Calculated properties

r2SCAN+U run on Ca2CeWO6 (space group R-3) finished: unit-cell volume (hexagonal axes, Z = 3) = 420.9 Å³